{"formula": "Sc4SnGeC", "sg": "Cmcm, orthorhombic", "xc": "r2SCAN meta-GGA", "imaginary part of the interband dielectric function at 0.5 eV": 21, "imaginary part of the interband dielectric function at 0.75 eV": 25, "imaginary part of the interband dielectric function at 1 eV": 18, "imaginary part of the interband dielectric function at 1.25 eV": 15, "imaginary part of the interband dielectric function at 1.5 eV": 17, "imaginary part of the interband dielectric function at 2 eV": 20}
{"formula": "ScPdZn intermetallic", "sg": "I4mm, tetragonal", "xc": "r2SCAN meta-GGA", "imaginary part of the interband dielectric function at 0.5 eV": 10, "imaginary part of the interband dielectric function at 0.75 eV": 19, "imaginary part of the interband dielectric function at 1 eV": 24, "imaginary part of the interband dielectric function at 1.25 eV": 18, "imaginary part of the interband dielectric function at 1.5 eV": 15, "imaginary part of the interband dielectric function at 2 eV": 16}
{"formula": "Hf2MoAl intermetallic", "sg": "Fm-3m, cubic", "xc": "r2SCAN meta-GGA", "imaginary part of the interband dielectric function at 3 eV": 23, "imaginary part of the interband dielectric function at 5 eV": 8.0}
{"formula": "scandium zinc germanide (Sc6Zn23Ge)", "sg": "Fm-3m, cubic", "xc": "r2SCAN meta-GGA", "imaginary part of the interband dielectric function at 0.5 eV": 103, "imaginary part of the interband dielectric function at 0.75 eV": 74, "imaginary part of the interband dielectric function at 1 eV": 49, "imaginary part of the interband dielectric function at 1.25 eV": 32, "imaginary part of the interband dielectric function at 1.5 eV": 23, "imaginary part of the interband dielectric function at 2 eV": 22}
{"formula": "Y6BiAs2Se3", "sg": "C2/m, monoclinic", "xc": "r²SCAN+rVV10", "imaginary part of the interband dielectric function at 0.5 eV": 48, "imaginary part of the interband dielectric function at 0.75 eV": 12, "imaginary part of the interband dielectric function at 1 eV": 4.9, "imaginary part of the interband dielectric function at 1.25 eV": 2.7, "imaginary part of the interband dielectric function at 1.5 eV": 2.1, "imaginary part of the interband dielectric function at 2 eV": 3.4}
{"formula": "Sc3Ir2Cu intermetallic", "sg": "P4/mmm, tetragonal", "xc": "r2SCAN meta-GGA", "imaginary part of the interband dielectric function at 3 eV": 7.9, "imaginary part of the interband dielectric function at 5 eV": 16}
{"formula": "BaIn3Sn", "sg": "Imm2", "xc": "r2SCAN meta-GGA", "imaginary part of the interband dielectric function at 3 eV": 14, "imaginary part of the interband dielectric function at 5 eV": 4.4}
{"formula": "lanthanum platinum silicide (La4Pt3Si)", "sg": "Pmm2, orthorhombic", "xc": "r2SCAN meta-GGA", "imaginary part of the interband dielectric function at 3 eV": 13, "imaginary part of the interband dielectric function at 5 eV": 8.5}